First-principles data

r2SCAN+rVV10 with HSE06 band edges gives Mg(Cu) in Cu2HgSiTe3Se (space group Cm, #8) a trap level E_t − E_v (+/0) of 0.70 eV and a trap depth E_c − E_t (+/0) of 0.01 eV.